DFT results

SbSBr [Pnma] was studied in r2SCAN+rVV10, where its electron mass parallel to the b-axis equals 0.26 m₀, its effective electron mass in the c direction equals 0.54 m₀ and its me* along a equals 1.8 m₀. Within r2SCAN+rVV10, BaSrCa2Se4 [P2/m] is found to have an energy above the hull (EAH) of 34 meV per atom, an energy of cohesion of 4.76 eV per atom and a ρ of 4.38 g/cm3. Within r²SCAN, Hf2ZrPd [P4/mmm] is found to have an EFG Vzz (Hf) of 5.76 ×10²¹ V/m², an EFG asymmetry parameter η at the Hf site of 0.00, a magnitude of the Hf quadrupole coupling constant of 469 MHz, a highest nuclear quadrupole resonance frequency of hafnium of 101 MHz, an EFG Vzz (Zr) of 4.52 ×10²¹ V/m² and an EFG asymmetry parameter η at the Zr site of 0.00. Within r2SCAN+rVV10 with HSE06 band edges, ScPt3(100) [Pm-3m] on CoAl2O4(100) [Fd-3m] (remark: this method failed a lab check: a barrier's change between two metals on one substrate) is found to have an n-type Schottky barrier of 3.05 eV and a p-type Schottky barrier of 2.04 eV.